Crystal  Symmetry  Theory  DOS(EF) [per eV per atom]
Sr2IrPd3Sb4  P-4m2  r²SCAN  0.53
orthorhombic intermetallic Ni₂Pt₅Zn  No. 55  r²SCAN  0.74
orthorhombic intermetallic Sr₂Zn₂Sn₃  No. 63  r²SCAN  0.27
rhombohedral sodium radium palladium oxide NaRa₃PdO₆  No. 167  r²SCAN  0.54
La2AgZn2  P4/mbm  r²SCAN  0.81
orthorhombic intermetallic Y₃Pd₄Sn₄  No. 71  r²SCAN  0.62
monoclinic intermetallic ScRhZn₁₁  No. 12  r²SCAN  0.34
orthorhombic zirconium chromium silicide ZrCrSi₂  No. 71  r²SCAN  0.38
orthorhombic intermetallic CaScGa₃  No. 63  r²SCAN  0.54
L21 SmAu₂In  -  r²SCAN  0.37
tetragonal intermetallic Zr₂Cd  No. 139  r²SCAN  0.87
Hf4VRu5  P4/mmm  r²SCAN  0.28
tetragonal titanium rhodium germanide Ti₂RhGe₂  No. 127  r²SCAN  0.52
rhombohedral intermetallic BaMg₁₂Au₆  No. 166  r²SCAN  0.38
tetragonal intermetallic Ca₂ZnIn₈  No. 123  r²SCAN  0.42
tetragonal intermetallic ScZrRuAg  No. 99  r²SCAN  0.85
tetragonal CuNiTeO₆  No. 102  r²SCAN+U  0.069
monoclinic intermetallic Ba₂Pd₂Zn₃  No. 12  r²SCAN  0.46
tetragonal CmZnAl₃  No. 107  r²SCAN  0.35
monoclinic intermetallic MoAl₃  No. 12  r²SCAN  0.025
rhombohedral intermetallic Ti₄Co₃Ni  No. 166  r²SCAN  0.61
trigonal intermetallic Y₃CuAu₂  No. 164  r²SCAN  0.50
monoclinic rubidium yttrium zirconium sulfide Rb₃Y₂ZrS₆  No. 12  r²SCAN+rVV10  0.39
MgRh2Zn6  C2/m  r²SCAN  0.31